1. La$_2$SnS$_5$ [Pbam], La$_\text{Sn}$, in the growth that favours it most: r²SCAN with HSE06 band edges (remark: further charges may be stable) formation energy at the VBM for charge state +1 1.91 eV, formation energy at the VBM for charge state 0 0.98 eV, formation energy at the VBM for charge state -1 1.25 eV
2. BaCuSi$_2$ [Cmcm]: SCAN+rVV10 calculated bandgap 0.00 eV
3. KNa2TiCl6 [P1]: r²SCAN+U+rVV10 Ti–Cl nearest-neighbor distance 2.43 Å, Na–Cl nearest-neighbor distance 2.69 Å, K–Cl nearest-neighbor distance 2.96 Å
4. ZrRh$_2$Li [P4/mmm], +3.6% shear strain between [110] and [001]: HSE12 lowest zone-centre optic mode frequency (negative when imaginary) 131.6 cm-1
5. SrY$_2$NiO$_5$ [Pnma]: r²SCAN+U formation energy per atom -3.12 eV atom⁻¹
6. NbRh$_2$Pt$_6$ [P4$_2$/mnm]: r2SCAN meta-GGA Rh–Pt nearest-neighbor distance 2.70 Å, Nb–Rh nearest-neighbor distance 2.72 Å, Nb–Pt nearest-neighbor distance 2.74 Å
7. CaMg2N2 [P-3m1]: r2SCAN meta-GGA bulk modulus divided by modulus of rigidity 1.35, longitudinal speed of sound 8.62 km/s, transverse speed of sound 5.26 km/s, average sound velocity 5.81 km/s, Debye temperature 735 K, minimum lattice thermal conductivity 1.9 W/(m·K)
8. SrCuAgSb$_2$ [I$\bar{4}$m2]: r²SCAN+rVV10 DOS at the Fermi level (SOC included) 0.38 per eV per atom
9. KV$_3$O$_7$ [C2/m]: r²SCAN+U E$_{hull}$ 5 meV/atom, theoretical density 3.54 g cm⁻³
10. Ca$_4$Mg$_3$Ag [P4/mmm], (104) surface, terminated by Ca$_4$Mg$_3$Ag over Ca$_4$Mg$_3$Ag: r2SCAN meta-GGA isotropic surface stress f (tensile positive) 0.1 N/m
11. Nb3Mn3ZnGeSi [P-6]: r2SCAN meta-GGA shear modulus G 90 GPa, modulus of elasticity 225 GPa
12. Co$_2$NbSi [Fm$\bar{3}$m]: r2SCAN meta-GGA theoretical density 7.90 g cm⁻³, signed distance to the hull of all other phases (positive above) 153 meV/atom, atomization energy per atom 5.50 eV atom⁻¹, DOS at the Fermi level 0.30 per eV per atom
13. interface of Ge with Si$_{0.09375}$Ge$_{0.875}$Sn$_{0.03125}$ on Ge(001): HSE06+SOC band offset CBM(Si$_{0.09375}$Ge$_{0.875}$Sn$_{0.03125}$) − CBM(Ge) -0.00920 eV, band offset VBM(Ge) − VBM(Si$_{0.09375}$Ge$_{0.875}$Sn$_{0.03125}$) 0.0253 eV, calculated bandgap of Ge 0.716 eV, calculated bandgap of Si$_{0.09375}$Ge$_{0.875}$Sn$_{0.03125}$ 0.732 eV
14. antiperovskite Co$_3$PdN: r²SCAN+SOC m$_{orb}$(Co) for M ∥ a 0.061 μ_B, m$_{orb}$(Pd) for M ∥ a 0.017 μ_B, m$_{orb}$(N) for M ∥ a 0.003 μ_B
15. Sc$_2$Ni$_4$Al$_3$ [Cmce], Al 2p core level, reference: aluminium, in space group 225: r2SCAN meta-GGA binding energy relative to the Fermi level 71.55 eV, core-level binding energy shift -1.15 eV, initial-state core-level shift -1.33 eV, core-hole screening contribution to the binding energy shift 0.19 eV
16. BeIn2Cl4 [I-42m]: r2SCAN meta-GGA r2SCAN band gap without spin-orbit coupling 0.36 eV
17. Pd$_2$Pt$_3$Al$_3$ [Immm]: r2SCAN meta-GGA Im ε$_{inter}$ at ħω = 3 eV 9.2, Im ε$_{inter}$ at ħω = 5 eV 6.4
18. Ge3SiC4 [P-6m2]: rev-vdW-DF2 effective mass of electrons 0.36 m_0
19. KTaP4O13 [P212121], Tm atom occupying a K lattice site: r²SCAN with HSE06 band edges (remark: further charges may be stable) zero-phonon line (ZPL) for hole capture at q = +1 3.79 eV, structural relaxation energy after a defect of charge +1 captures a hole 0.99 eV, avg. phonon energy (h⁺ capture at q = +1) 112 meV, HR factor S, lower limit (h⁺ capture, charge state +1) 8.9, classical activation barrier to radiationless hole capture at a centre of charge +1 1.98 eV, PL peak position for radiative hole capture by the +1 charge state 2.80 eV
20. ErCuS2 [Pnma], at 300 K: r2SCAN meta-GGA size of cubic forces relative to harmonic forces in per cent for classical thermal motion 22, 100 × τ$_{4ph}$⁻¹/τ$_{total}$⁻¹ for heat-carrying modes 19, wave-like tunneling share of κ$_L$ in percent 9
21. AuSn$_2$As$_3$ [Cc], electrons: HSE06+SOC Seebeck coefficient α for a doping density of 1e+18/cm³ at room temperature -13 μV/K, Seebeck coefficient α for a doping density of 1e+19/cm³ at room temperature -25 μV/K, Seebeck coefficient α for a doping density of 1e+20/cm³ at room temperature -70 μV/K, Seebeck coefficient α for a doping density of 1e+21/cm³ at room temperature -26 μV/K
22. Al4Co5 [I4/mmm], on the lattice of Fe4Co5: optB88-vdW net magnetization 0.44 μB per atom
23. amorphous Al52Hf38Si10 oxynitride with 50% N: r²SCAN+rVV10 (remark: a learned potential made the glass; this method failed its lab check; its conductivities tend to be low) Allen–Feldman κ at 600 K 1.04 W/(m·K)
24. rutile tin dioxide [P4$_2$/mnm], +1.5% shear strain between [110] and [001]: GW (G₀W₀@PBEsol) calculated minimum vertical band gap 2.680 eV; vs measured: unstrained SnO2 (P42/mnm): band gap = 3.6 eV (bulk)